B19 IrW (Pmma, No. 51)
functional: r²SCAN
K0: 359 GPa

zincblende boron nitride, Ar diffusing interstitially, neutral charge state
functional: CCSD(T) embedded in RPA+
remark: this method missed its lab check
migration barrier in all three dimensions: 1.21 eV

Ga3NbSc4 (I4/mcm, No. 140)
functional: r²SCAN
formation energy from the elements: -0.59 eV atom⁻¹

ZnBiO3 (R3, No. 146), Cl on the O site, site 9b at 0.01 0.31 0.88, in equilibrium with the phases into which the crystal would decompose
functional: r2SCAN with HSE06 band edges
remark: further charges may be stable
ΔHf (EF = E_VBM + Eg/2): 2.33 eV

Ga3La2Ca (P4/mmm, No. 123), -2.4% uniaxial strain along [001]
functional: HSE
electronic density of states near the Fermi level (within about 0.2 eV): 0.506 states/eV per atom

AlTeS3 (P2_1/c, No. 14)
functional: r2SCAN+rVV10
effective mass of electrons in the [101] direction: 0.084 m0
effective mass of electrons along the crystallographic b axis: 7.3 m0
effective mass of electrons in the [10−1] direction: 14 m0

PbTl2TeO8 (P2/m, No. 10)
functional: r²SCAN
formation energy from the elements: -0.90 eV atom⁻¹

CuNa2H3 (Cmce, No. 64), Co on the Cu site, in equilibrium with the phases into which the crystal would decompose
functional: r2SCAN with HSE06 band edges
defect formation energy of the +2 charge state for EF at the valence band edge: -0.02 eV
defect formation energy of the +1 charge state for EF at the valence band edge: 0.16 eV
defect formation energy of the 0 charge state for EF at the valence band edge: 1.50 eV
defect formation energy of the -1 charge state for EF at the valence band edge: 4.21 eV
defect formation energy of the -2 charge state for EF at the valence band edge: 7.86 eV